Computed values

CoCu2Sn2 (space group P-6m2) by GGA-PBEsol => bulk modulus 129 GPa
marcasite-type RuSb2 (space group Pnnm) by r²SCAN => Ru–Sb nearest-neighbor distance 2.64 Å
Mg5SSe4 (space group Immm) by r²SCAN => square root of the a-axis mean-square displacement of Mg at 298 K 0.104 Å, rms displacement of Mg along the b axis at 298 K 0.106 Å, rms displacement of Mg along c at 298 K 0.103 Å, square root of the a-axis mean-square displacement of Se at 298 K 0.086 Å, rms displacement of Se along the b axis at 298 K 0.084 Å, rms displacement of Se along c at 298 K 0.085 Å
CF3La6N2 (space group C2/m) by r²SCAN => interband imaginary permittivity ε″ at 0.5 eV 44, interband imaginary permittivity ε″ at 0.75 eV 31, interband imaginary permittivity ε″ at 1 eV 23, interband imaginary permittivity ε″ at 1.25 eV 13, interband imaginary permittivity ε″ at 1.5 eV 6.3, interband imaginary permittivity ε″ at 2 eV 3.8
Cu2Si2Y (space group I4/mmm) by HSE => minimum optical phonon frequency ω_min at the Γ point (imaginary modes negative) 126.1 cm^-1
Ga6Ni3Y2 (space group P-62m) by r²SCAN => (ρλ)_max (worst transport axis) 25.8 ×10⁻¹⁶ Ω m²
AlInMgTe4 (space group I-4), vacancy on the indium sublattice, in the growth limit that most favours this defect by r2SCAN+rVV10 with HSE06 band edges (remark: further charges may be stable) => ΔH_f (E_F = E_VBM + E_g/2) 1.73 eV
Cl4MoO4W (space group Pm) by rVV10 (remark: doubtful) => hole effective mass m_h* harmonically averaged over directions 1.779 m₀
FK5La4O16Si4 (space group I-4) by r²SCAN => linear pressure coefficient of E_g 66.4 meV/GPa, calculated slope of E_g versus the natural logarithm of volume -6.12 eV, calculated hydrostatic deformation potential of the lowest direct gap (dE/d ln V) -6.04 eV, inverse volume compressibility 92.2 GPa
I-42d ZnSnAs2(100) on I-42d MgSiAs2(001) by r2SCAN+rVV10 with HSE06 band edges (remark: not checked against measurements) => valence-band edge of ZnSnAs2 above that of MgSiAs2 0.49 eV, conduction-band edge of ZnSnAs2 above that of MgSiAs2 -0.62 eV
LaMg6Zn4 (space group P-6m2) by r²SCAN => interband imaginary permittivity ε″ at 3 eV 14, interband imaginary permittivity ε″ at 5 eV 2.6
CoO24P6W3 (space group R3) by r2SCAN+U => calculated smallest valence-to-conduction band separation at the same k-point 1.29 eV, calculated E_g (with SOC) 1.14 eV
Hf2SSe5Sn (space group Cm) by rVV10 => bulk modulus 35 GPa
B2C2Mg (space group Cmce), vacancy on the magnesium sublattice, at (0, 0.22, 0.49), Wyckoff 8f, defect E_form minimized over allowed chemical potentials by r2SCAN with HSE06 band edges => formation energy E_f of the defect with charge 0 for a Fermi level at the top of the valence band 3.35 eV, formation energy E_f of the defect with charge -1 for a Fermi level at the top of the valence band 3.40 eV, formation energy E_f of the defect with charge -2 for a Fermi level at the top of the valence band 3.62 eV
Ti4W (space group I4/m) by r²SCAN => minimum optical phonon frequency ω_min at the Γ point (imaginary modes negative) 74.80 cm^-1
FNaO4PY (space group C2/m), nitrogen-on-oxygen substitution, Wyckoff position 8j (0.19, 0.32, 0.65) by r2SCAN with HSE06 band edges => (2+/+) defect level above the top of the valence band 1.23 eV, (2+/+) defect level below the bottom of the conduction band 6.29 eV, (+/0) defect level above the top of the valence band 1.30 eV, (+/0) defect level below the bottom of the conduction band 6.22 eV